Fm-3m Pb(100) on F-43m ZnS(100)
functional: r2SCAN+rVV10
remark: this method failed a lab check: work of separation
separation work: 0.532 J/m2

Fd-3m ScNi2(111) on I-42d AgAlSe2(110)
functional: r2SCAN+rVV10
remark: this method failed a lab check: work of separation
separation work: 2.00 J/m2